formula, space group, case, theory, remark, result
"InP₀.₃₇₅As₀.₆₂₅/GaSb heterojunction, coherently strained to (001)-oriented GaSb", -, -, HSE06+SOC, -, conduction band offset Ec(second layer) − Ec(first layer) 0.702 eV; valence band offset Ev(first layer) − Ev(second layer) -0.630 eV; theoretical bandgap of the first layer 0.517 eV; theoretical bandgap of the second layer 0.589 eV
Sc₄ZrO, "C2/c, monoclinic", -, vdW-DF2, -, DOS within ~0.4 eV of EF 1.201 states/eV per atom
P-4m2 AlInAs2(112) [zincblende (110)] on F-43m AlAs(110), -, -, r2SCAN+rVV10 with dielectric-dependent hybrid r2SCAN band edges, not checked against measurements, valence band offset Ev(film) − Ev(substrate) 0.46 eV; conduction band offset Ec(film) − Ec(substrate) -0.19 eV
interface between a-Ge₀.₉Zr₀.₁O₂ and 4H-SiC, -, -, r2SCAN with hybrid band edges, a learned potential made the glass; this method failed a lab check: barrier for electrons, CBO (insulator minus the semiconductor) 0.234 eV
Ta₂PtNiCu₂Al₂, "P4̄m2, tetragonal", -, HSEsol, -, volume per atom 14 Å^3/atom
Mo₂CoPt, "Pmmm, orthorhombic", -, r2SCAN+SOC, -, magnetic anisotropy constant K 0.80 MJ/m³; magnetic anisotropy energy (MAE) 0.28 meV per magnetic atom
Tl₂CdNiF₆, "Fm3̄m, cubic", -, r2SCAN+U, -, number of electrons in occupied 6s states per Tl atom 1.9; occupied Tl 6s band centre relative to the VBM -2.00 eV; number of electrons in occupied 6p states per Tl atom 0.5; occupied Tl 6p band centre relative to the VBM -3.08 eV; number of electrons in occupied 4d states per Cd atom 9.9; occupied Cd 4d band centre relative to the VBM -5.92 eV
K₂B₂ZrO₆, "R3̄m, rhombohedral", "Ca incorporated on the K sublattice (Ca_{K}), 1/8 substitution", PBEsol, doubtful, ΔE_sub 0.5 eV